crystal	symmetry	theory	cell volume V [Å³]	number of atoms in the cell	volume per atom [Å³]
monoclinic Sc6ZnGa3	P21/m	r2SCAN	394.8	20	19.74